## thiospinel Ni2CoS4 [Fd-3m]
r²SCAN results
net magnetization: 0.10 μB/atom

## trinickel boride (Ni$_3$B) [R$\bar{3}$c]
GGA-PBEsol results
net magnetization: 0.00 μB/atom

## MnS$_5$Zn$_4$ [Cm]
r²SCAN results
net magnetization: 0.00 μB/atom

## MgTaCo2 [Fm-3m]
HSEsol results
net magnetization: 0.26 μB/atom

## Ac$_2$O$_6$ScV [P2$_1$/c]
r2SCAN+U results
net magnetization: 0.00 μB/atom

## Am2AuP2O [C2/m]
r²SCAN results
net magnetization: 2.04 μB/atom

## niobium(IV) oxide (NbO$_2$) [Pnma]
r²SCAN results
net magnetization: 0.33 μB/atom

## Co$_3$Mn$_2$ [R$\bar{3}$m]
r²SCAN results
net magnetization: 2.47 μB/atom

## Co$_2$NbRu [P4/mmm]
r²SCAN results
net magnetization: 0.00 μB/atom

## AuBiW$_5$ [P$\bar{4}$m2]
r²SCAN results
net magnetization: 0.00 μB/atom

## CuSi$_3$ [Imma]
r²SCAN results
net magnetization: 0.00 μB/atom

## V5Te4 [I4/m], +1.5% shear strain between [001] and [110]
r²SCAN results
remark: doubtful: the cells may be in different spin or electronic states, so their differences needn't come from the stated change
net magnetization: 0.17 μB/atom

## Hf$_2$S$_3$ [C2/m]
DFT-LDA results
net magnetization: 0.00 μB/atom

## triiron boride (Fe$_3$B) [Pnma], +1% biaxial strain parallel to (010)
GGA-PBEsol results
net magnetization: 1.28 μB/atom

## Au$_6$CrCu [P4/mmm]
r²SCAN results
net magnetization: 0.57 μB/atom

## ZrNi2Ga2 [P4/nmm]
r²SCAN results
net magnetization: 0.03 μB/atom